{"formula": "trigonal AlF6MnTl", "sg": "P312", "case": "chlorine-on-fluorine substitution, 1 in 18", "xc": "DFT-LDA", "remark": "doubtful: it includes the strain energy of another functional's geometry", "substitution energy [eV]": 2.19}
{"formula": "Ag3NO3Se", "sg": "R3c", "case": "Ge substituting for O, 1 in 12", "xc": "HSE06 hybrid DFT", "remark": "doubtful: it includes the strain energy of another functional's geometry", "substitution energy [eV]": 1.68}
{"formula": "orthorhombic Mg4STe3", "sg": "Pmn21", "case": "bromine-on-sulfur substitution, 1 in 4", "xc": "TM", "remark": "doubtful: it includes the strain energy of another functional's geometry", "substitution energy [eV]": 2.23}
{"formula": "monoclinic O7SnTi3", "sg": "P21/m", "case": "silver-on-tin substitution, 1 in 4", "xc": "PET-OMat-S (machine-learned potential)", "substitution energy [eV]": 2.01}
{"formula": "trigonal ReS7SeW3", "sg": "P3m1", "case": "tellurium-on-sulfur substitution (site 7 of 7), 1 in 21", "xc": "r2SCAN+rVV10", "substitution energy [eV]": 1.61}
{"formula": "tetragonal Ag2HgSnTe4", "sg": "I-42m", "case": "lithium-on-mercury substitution, 1 in 4", "xc": "r2SCAN meta-GGA", "remark": "doubtful", "substitution energy [eV]": -1.24}
{"formula": "triclinic S6TeZn7", "sg": "P1", "case": "chlorine-on-sulfur substitution (site 5 of 6), 1 in 12", "xc": "r2SCAN meta-GGA", "substitution energy [eV]": 1.92}
{"formula": "hexagonal KLiS", "sg": "P63/mmc", "case": "bromine-on-sulfur substitution, 1 in 8", "xc": "DFT (PBEsol)", "substitution energy [eV]": 1.15}